We ran r2SCAN+D4 on La2Au (Pnma) and found that its width of the photon-energy range with indefinite permittivity is 0.00 eV, its metric chroma (C*) is 4, its CIELAB L* is 84, its CIE a* is 0.00, its CIE b* is 4 and its smallest principal plasma frequency ħω_p is 2.21 eV.
We ran r2SCAN on Cu3Au-type Zr₃In and found that its width of the photon-energy range with indefinite permittivity is 0.00 eV, its metric chroma (C*) is 3, its CIELAB L* is 80, its CIE a* is -2, its CIE b* is 2 and its smallest principal plasma frequency ħω_p is 3.78 eV.
We ran r2SCAN+rVV10 on Sc₂SnO₂ (I4/mmm, tetragonal) and found that its width of the photon-energy range with indefinite permittivity is 1.44 eV, its metric chroma (C*) is 4, its CIELAB L* is 67, its CIE a* is 0.00, its CIE b* is 4 and its smallest principal plasma frequency ħω_p is 0.50 eV.
When NpSb (P4/mmm, tetragonal) is calculated with r2SCAN, the width of the photon-energy range with indefinite permittivity is 0.00 eV, the metric chroma (C*) is 1, the CIELAB L* is 74, the CIE a* is -1, the CIE b* is 0.0 and the smallest principal plasma frequency ħω_p is 2.92 eV.